| formula | space group | case | method | HSE06-D4 adsorption energy of CO [eV] |
|---|---|---|---|---|
| molybdenum beryllium boride (Mo<sub>2</sub>Be<sub>3</sub>B<sub>2</sub>) | C2/m, monoclinic | (001) facet | the study of adsorption in HSE06+D4 (starting from r2SCAN's structures) | -2.48 |